Q: What does r²SCAN+rVV10, harmonic give for orthorhombic In2Al2Si3O10 (Fdd2, no. 43)?
A: The lowest zone-center optical phonon frequency from r2SCAN (imaginary modes shown as negative) is 41 1/cm, the max. phonon frequency at q = 0 (r2SCAN, without NAC) is 1096 1/cm, the lowest r2SCAN vibrational frequency among modes that double the unit cell (negative for an imaginary mode) is 13 1/cm, the r²SCAN minimum phonon frequency (negative if imaginary, otherwise set to 0) is 0 1/cm, the maximum phonon wavenumber at the r2SCAN level is 1123 1/cm and the average phonon frequency (r2SCAN) is 466 1/cm.

Task: estimate the DFT (PBE) result for hexagonal KAuTe (P63/mmc, no. 194).
Answer: calculated density 6.13 g/cc, decomposition energy ΔEd (compound minus competing phases) -59 meV atom⁻¹, cohesive energy 2.79 eV atom⁻¹ and DOS at EF 0.034 per eV per atom

Task: estimate the r²SCAN+rVV10 result for tetragonal LaRu2As2 (I4/mmm, no. 139).
Answer: net spin moment 0.00 μB per atom

Task: estimate the r2SCAN meta-GGA result for the (11-22) face of hexagonal Ho5Ir3 (P63/mcm, no. 193).
Answer: work function φ 3.18 eV

Q: What does DFT (PBE) give for Rb2AgMnCl6 (I4/mmm)?
A: The mean atomic volume is 27.4 Å³ per atom.

Task: estimate the PBE+D3(BJ) result for a sheet of trigonal ZrMoTeO8 (P3m1, no. 156) (2L).
Answer: cleavage energy Ecl 0.51 J/m2

Q: What does DFT (PBEsol) give for tetragonal RhPtNiAl3 (P4mm, no. 99)?
A: The B0 is 195 GPa.

Q: What does r²SCAN+U give for trigonal LiSrVF6 (P-31c, no. 163) (element: Li)?
A: The average binding energy of the Li atoms is 4.01 eV atom⁻¹, the mean deinsertion voltage from the starting composition to the Li-free host is 4.01 V, the (V_filled − V_empty)/V_empty for Li insertion is 3.6 %, the energy above the convex hull of competing phases for the host emptied of all lithium is 22 meV atom⁻¹ and the average voltage for full Li extraction is 4.01 V.

Q: What does r²SCAN+rVV10 give for Ba4Bi2O (I4mm)?
A: The mean atomic volume is 37.1 Å³ per atom.

Task: estimate the HSE06@PBE result for ordered Hf0.5Zr0.5O2 (P-4m2, no. 115) (-1.5% (001) biaxial strain).
Answer: computed minimum direct energy gap 6.507 eV

Q: What does r²SCAN+rVV10 give for LuAgMgCl6 (P312)?
A: The computed band-gap energy is 4.10 eV.

Q: What does r2SCAN meta-GGA give for Cs2WSe4 (Fd-3m)?
A: The mean atomic volume is 108.7 Å³ per atom.